DFT results

With r2SCAN+rVV10, we obtain for body-centered cubic W (100) on a 6H SiC (101̄0) substrate (remark: this method failed a lab check: work of separation) a W_sep of 6.04 J/m2.
Calculations on a V_O center in monoclinic strontium aluminate (site 2a at 0.34 0.5 0.33, in the growth that favours it most) with r2SCAN with HSE06 band edges (remark: further charges may be stable) yield a formation energy in the +1 charge state with the Fermi level at the valence band maximum of -2.04 eV.
With PET-OMat-S (machine-learned potential), we obtain for beta-Sn (space group I41/amd) (remark: without LO-TO splitting) a top zone-centre optical mode of 114 cm-1. When Sn (I41/amd) is measured, the highest zone-centre phonon is 132.5 cm⁻¹ (β-Sn, Γ5 mode, neutron scattering).
With r2SCAN+rVV10, we obtain for glassy HfO₂-Al₂O₃ (molar ratio 69.3:30.7) (remark: a learned potential made the glass) a minimum thermal conductivity κ_min at 300 K from the Cahill model of 1.1 W/(m K), a high-temperature amorphous limit of thermal conductivity (Cahill–Pohl) of 1.2 W/(m K), a longitudinal acoustic (LA) sound velocity vLA of 5.56 km s⁻¹ and a shear wave speed of 2.88 km s⁻¹.